Simulation summary

NbGe (space group Immm) (+0.75% uniaxial strain along [100]) was studied in r²SCAN, where its longest Ge–neighbour distance in the first coordination sphere equals 2.709 angstrom and its average strain perpendicular to the loading direction equals -0.162 %. Sn2Ge5C (space group Cmm2) was studied in r²SCAN, where its longest Ge–neighbour distance in the first coordination sphere equals 2.600 angstrom. Si4C3Ge (space group Pmm2) was studied in r²SCAN, where its longest Ge–neighbour distance in the first coordination sphere equals 2.336 angstrom.